{"compound": "alpha-Ga₄GeO₈", "system": "Mo atom occupying a Ga lattice site (4-fold site), 8.33% Mo-doped", "method": "r²SCAN", "total spin moment per cell [μB]": 1.002}
{"compound": "Sr₂FeNbO₆", "space_group": "Fm3̄m, #225", "system": "Ni atom occupying a Fe lattice site, 1-in-4 replacement", "method": "r²SCAN", "remark": "not the ground state", "total spin moment per cell [μB]": 16, "maximum spin magnetic moment on a single atom [μB]": 3.963}
{"compound": "MnBi₂Se₄", "space_group": "I4₁/amd, #141", "system": "neutral vacancy on the Se sublattice, 28 atoms/cell", "method": "r²SCAN", "total spin moment per cell [μB]": 0.000, "maximum spin magnetic moment on a single atom [μB]": 4.331}
{"compound": "KCa₂O₆I", "space_group": "R3, #146", "system": "Sr atom occupying a K lattice site, 1-in-4 replacement", "method": "r²SCAN", "remark": "doubtful", "total spin moment per cell [μB]": 0.478, "maximum spin magnetic moment on a single atom [μB]": 0.023}
{"compound": "RhSi₃As₂", "space_group": "P1, #1", "system": "Fe atom occupying a Rh lattice site (site 2 of 2), 1-in-6 replacement", "method": "r²SCAN", "total spin moment per cell [μB]": 1, "maximum spin magnetic moment on a single atom [μB]": 1.347}
{"compound": "Mg₄Zn₃O₇", "space_group": "Imm2, #44", "system": "N atom occupying an O lattice site (site 4 of 7), 14.3% N-doped", "method": "DFT-LDA", "remark": "doubtful", "total spin moment per cell [μB]": 0.310, "maximum spin magnetic moment on a single atom [μB]": 0.216}
{"compound": "CuInAl₄O₈", "space_group": "F4̄3m, #216", "system": "neutral vacancy on the Cu sublattice, 56 atoms/cell", "method": "DFT-LDA", "total spin moment per cell [μB]": 1, "maximum spin magnetic moment on a single atom [μB]": 0.257}
{"compound": "FeSeO3F", "space_group": "P21/c", "system": "neutral Se-on-Fe antisite, 48-atom cell", "method": "GGA-PBEsol", "remark": "not the ground state", "total spin moment per cell [μB]": 34, "maximum spin magnetic moment on a single atom [μB]": 3.855}
{"compound": "K₂MgH₄Cr₂O₁₀", "space_group": "P1̄, #2", "system": "vanadium atom occupying a Cr lattice site, 1-in-6 replacement", "method": "r²SCAN+rVV10", "total spin moment per cell [μB]": 1, "maximum spin magnetic moment on a single atom [μB]": 0.648}
{"compound": "ordered AgInS₁.₅Te₀.₅", "space_group": "C2, #5", "system": "As atom occupying a S lattice site (site 2 of 2), 1-in-12 replacement", "method": "r²SCAN", "total spin moment per cell [μB]": 1, "maximum spin magnetic moment on a single atom [μB]": 0.303}
{"compound": "TiMnTe₄", "space_group": "P3̄m1, #164", "system": "Sn atom occupying a Ti lattice site, 1-in-4 replacement", "method": "DFT-LDA", "remark": "doubtful", "total spin moment per cell [μB]": 11.45}
{"compound": "VBr₂I", "space_group": "Cmcm, #63", "system": "Se atom occupying a Br lattice site, 1-in-16 replacement", "method": "HSE06+D3(BJ)", "total spin moment per cell [μB]": 15, "maximum spin magnetic moment on a single atom [μB]": 1.935}
{"compound": "MgLa2GeO6", "space_group": "R-3", "system": "Mo substituting for Mg, 1 in 4", "method": "r²SCAN+rVV10", "total spin moment per cell [μB]": 2, "maximum spin magnetic moment on a single atom [μB]": 1.245}
{"compound": "SrB₂S₄", "space_group": "Cc, #9", "system": "N atom occupying a S lattice site (site 2 of 4), 1-in-24 replacement", "method": "r²SCAN", "total spin moment per cell [μB]": 1}
{"compound": "AgCuF₆", "space_group": "P312, #149", "system": "neutral vacancy on the F sublattice, 24 atoms/cell", "method": "r²SCAN", "total spin moment per cell [μB]": 1, "maximum spin magnetic moment on a single atom [μB]": 1.052}
{"compound": "In₂AlP₃", "space_group": "P2₁, #4", "system": "neutral vacancy on the P sublattice (next to 3 Al and 1 In), 24 atoms/cell", "method": "DFT-LDA", "remark": "doubtful", "total spin moment per cell [μB]": 0.000, "maximum spin magnetic moment on a single atom [μB]": 0.000}
{"compound": "HfTiSSe3", "system": "V substituting for Ti in a sheet, 1 in 6", "method": "GGA-PBEsol", "remark": "doubtful: the moment doesn't fit the electron count, so bands are partly filled on this k-mesh", "total spin moment per cell [μB]": 1.363, "maximum spin magnetic moment on a single atom [μB]": 1.106}
{"compound": "Li₅AlS₄", "space_group": "P2₁/m, #11", "system": "Ge atom occupying an Al lattice site, 1-in-4 replacement", "method": "MS0", "total spin moment per cell [μB]": 0.999, "maximum spin magnetic moment on a single atom [μB]": 0.203}
{"compound": "zircon-type HfSiO₄", "system": "In atom occupying a Si lattice site, 1-in-8 replacement", "method": "DFT-LDA", "remark": "doubtful", "total spin moment per cell [μB]": 0.000, "maximum spin magnetic moment on a single atom [μB]": 0.000}
{"compound": "LiNi₂IO₆", "space_group": "R3, #146", "system": "neutral I-on-Li antisite, 40 atoms/cell", "method": "mTASK", "remark": "doubtful", "total spin moment per cell [μB]": 2}
{"compound": "BaAg2F8", "space_group": "I422", "system": "Zn substituting for Ag, 1 in 6", "method": "TASK", "total spin moment per cell [μB]": 1.008, "maximum spin magnetic moment on a single atom [μB]": 0.278}
{"compound": "Pb₂SnSeTe₂", "space_group": "P3m1, #156", "system": "neutral Se-on-Sn antisite, 24 atoms/cell", "method": "r²SCAN", "total spin moment per cell [μB]": 2}
{"compound": "NaFeS2O8", "space_group": "C2/m", "system": "neutral S vacancy, 36-atom cell", "method": "r²SCAN+rVV10", "remark": "not the ground state", "total spin moment per cell [μB]": 15, "maximum spin magnetic moment on a single atom [μB]": 4.058}
{"compound": "YInO3", "space_group": "P63cm", "system": "W substituting for In, 1 in 6", "method": "r²SCAN", "total spin moment per cell [μB]": 1, "maximum spin magnetic moment on a single atom [μB]": 0.452}
{"compound": "2H-NbS₂", "system": "vanadium atom occupying a Nb lattice site, 1-in-8 replacement", "method": "HSE06+D3(BJ)", "remark": "doubtful", "total spin moment per cell [μB]": 5.991}
{"compound": "ordered InP₀.₈₇₅Sb₀.₁₂₅", "space_group": "R3m, #160", "system": "neutral vacancy on the In sublattice (site 7 of 8), 48 atoms/cell", "method": "HSE", "remark": "doubtful", "total spin moment per cell [μB]": 0.500, "maximum spin magnetic moment on a single atom [μB]": 0.084}
{"compound": "ordered Cs₁.₅Na₁.₅As", "space_group": "R3̄m, #166", "system": "Si atom occupying an As lattice site, 1-in-8 replacement", "method": "r²SCAN", "total spin moment per cell [μB]": 1}
{"compound": "Zn2SSe", "space_group": "Pmm2", "system": "neutral Zn-on-S antisite (site 1 of 3), 24-atom cell", "method": "r²SCAN", "remark": "doubtful: the moment doesn't fit the electron count, so bands are partly filled on this k-mesh", "total spin moment per cell [μB]": 0.902, "maximum spin magnetic moment on a single atom [μB]": 0.122}
{"compound": "ordered Ga₀.₄Al₀.₆N", "space_group": "R3m, #160", "system": "Zn atom occupying an Al lattice site (site 1 of 3), 1-in-21 replacement", "method": "vdW-DF-C09", "remark": "doubtful: the moment doesn't fit the electron count, so bands are partly filled on this k-mesh", "total spin moment per cell [μB]": 0.542, "maximum spin magnetic moment on a single atom [μB]": 0.094}
{"compound": "Rb₂CoI₄", "space_group": "P2₁/m, #11", "system": "neutral vacancy on the I sublattice (site 1 of 3), 28 atoms/cell", "method": "LDA+U", "total spin moment per cell [μB]": 11, "maximum spin magnetic moment on a single atom [μB]": 2.455}
{"compound": "CuTi₂O₅", "space_group": "C2/c, #15", "system": "neutral vacancy on the O sublattice (2-fold site), 32 atoms/cell", "method": "r²SCAN", "total spin moment per cell [μB]": 0.000, "maximum spin magnetic moment on a single atom [μB]": 0.607}
{"compound": "Ga8Te3Se4S", "space_group": "P1", "system": "As substituting for Te (site 1 of 3), 1 in 6", "method": "HSE06+D3(BJ)", "remark": "doubtful", "total spin moment per cell [μB]": 0.500, "maximum spin magnetic moment on a single atom [μB]": 0.101}